Calculated properties

- Pd-Ni-In compound Pd9NiIn2 (No. 123), Ag at the Pd position (site 3 of 4), 1/18 substitution: r²SCAN (remark: doubtful: it includes the strain energy of another functional's geometry) substitution energy 0.3 eV
- cubic Y2O3, Ge at the Y position paired with N at the O position: r²SCAN metastable ε(3+/2+) − Ev 1.14 eV, metastable ε(2+/+) − Ev 0.78 eV, metastable acceptor ionization energy (0/-) 3.76 eV, metastable ε(-/2-) − Ev 3.00 eV
- KSbF6 (No. 206): r²SCAN + SOC spin-splitting energy ΔE (VB) 0.00 meV, VB spin-splitting coefficient α 0.00 eV Å, CB spin splitting 0.00 meV, spin-splitting strength α in the conduction band 0.00 eV Å
- C16H15ClN2O2S (No. 2): r²SCAN+rVV10 shifted to the HSE06 gap RI at 589 nm (53° from the c axis) 1.70, refractive index n at 36° from [010] (λ = 589 nm) 1.97, principal refractive index at 589 nm (37° from a) 2.02
- ScZr4S8 (R-3m): r²SCAN mean Bader basin volume V_Bader of Sc 10.4 Å³, mean Bader basin volume V_Bader of Zr 12.8 Å³, mean Bader basin volume V_Bader of S 27.0 Å³
- Ca-Ag-Al compound CaAg6Al6 (No. 71): r²SCAN mean Bader basin volume V_Bader of Ca 13.6 Å³, mean Bader basin volume V_Bader of Ag 22.6 Å³, mean Bader basin volume V_Bader of Al 13.2 Å³
- silver gallium selenide Ag3GaSe3 (No. 14): r²SCAN DOS-weighted average of E − E_VBM over occupied Se 4p states -2.79 eV
- CsLiSnAs2 (C2/m): r²SCAN r2SCAN Eg w/o SOC 0.37 eV
- NbS2 contact to 1L arsenene: r²SCAN+rVV10 with HSE06 band edges (remark: this method failed a lab check: a barrier's change between two contacts, against spectra) n-type Schottky barrier height 1.88 eV, p-type Schottky barrier height 0.223 eV
- manganese iron gold nitride Mn2FeAuN (No. 123): r²SCAN magnetic moment on the manganese atom 3.28 Bohr magnetons, magnetic moment on the iron atom 2.43 Bohr magnetons, magnetic moment on the gold atom 0.09 Bohr magnetons, magnetic moment on the nitrogen atom -0.04 Bohr magnetons
- Rh6PdPt (C2/m): r²SCAN imaginary part of the interband dielectric function at 3 eV 14, imaginary part of the interband dielectric function at 5 eV 3.9
- Ag2MgSiTe4 (No. 121): r²SCAN+rVV10 computed min. direct gap 0.97 eV
- alpha-NaFeO2-type SrHfN2 (R-3m): r²SCAN Frohlich constant for electrons 0.888, e⁻ polaron binding energy 58 meV, polaron mass for electrons 0.34 mₑ, αh 1.13, polaron binding energy Ep (holes) 74 meV, hole polaron effective mass 0.65 mₑ
- Pd2Ag2Ga7 (C2/m): r²SCAN bulk modulus 96 GPa
- cesium europium bromide CsEuBr3 (No. 62): r²SCAN+rVV10 shifted to the HSE06 gap refractive index along the a axis at 589 nm 1.74, refractive index at 589 nm for light polarized along b 1.74, index of refraction for c-polarized light (589 nm) 1.73
- calcium gallium arsenide CaGa2As2 (No. 166), 600 K: r²SCAN lattice thermal conductivity along the a axis 4.0 W/m-K, κL along b 4.0 W/m-K, lattice thermal conductivity κl in the c direction 3.4 W/m-K
- Ti-Ni-Al compound TiNi2Al3 (No. 123): GGA-PBEsol volume per atom 13 Å³/atom
- AgRhGeS4 (No. 74), electron carriers: HSE06 + SOC thermopower at 900 K for a doping level of 1e+18 cm⁻³ -612 μV K⁻¹, thermopower at 900 K for a doping level of 1e+19 cm⁻³ -416 μV K⁻¹, thermopower at 900 K for a doping level of 1e+20 cm⁻³ -240 μV K⁻¹, thermopower at 900 K for a doping level of 1e+21 cm⁻³ -125 μV K⁻¹
- GaPTeSe3 (No. 1): r²SCAN + SOC spin-splitting energy ΔE (VB) 19 meV, VB spin-splitting coefficient α 0.30 eV Å, CB spin splitting 0.00 meV, spin-splitting strength α in the conduction band 0.18 eV Å
- cesium potassium gold arsenide CsK2Au3As2 (No. 166): r²SCAN+rVV10 E above hull 0.0 meV/atom, cohesive energy per atom 3.10 eV atom⁻¹, crystallographic density Dx 7.04 g/cm3, spin-orbit-corrected formation energy per atom -0.570 eV atom⁻¹
- Ge2Si (No. 96): r²SCANh high-frequency dielectric constant ε∞ 20.00, wavenumber of the lowest optical phonon at the Γ point 78 1/cm, highest optical phonon frequency for q → 0 including the nonanalytic term 413 1/cm
- chromium oxide CrO3 (No. 14): r²SCAN+rVV10 shifted to the HSE06 gap index of refraction for c-polarized light (589 nm) 2.21, refractive index at 589 nm for light polarized along b 2.24, RI (589 nm, ⊥ bc plane) 2.30 [experiment: CrO3 (Ama2): refractive index = 1.874 (film, at 564 nm), refractive index = 1.634 (film, at 193 nm)]
- lead vanadium oxide PbV4O9 (No. 85): r²SCAN+U maximum altermagnetic splitting ΔE_max 0.04 eV, average altermagnetic spin splitting 0.010 eV, energy gain of the most stable altermagnetic configuration over the lowest non-altermagnetic one 0.0 meV per magnetic atom
- Zr-Co-Sn compound ZrCoSn (No. 189): r²SCAN Néel temperature 356 K, molecular-field ordering temperature 527 K, asymptotic Curie temperature -215 K, total magnon bandwidth W_mag 502 meV, maximum spin-wave velocity 96 km/s